DFT results

- V5ReSi2 [P-4m2, no. 115]: r2SCAN logarithmic average phonon frequency ω_log in r2SCAN 29.9 meV, r2SCAN product λ⟨ω²⟩ of EPC constant and mean square phonon frequency 315 meV²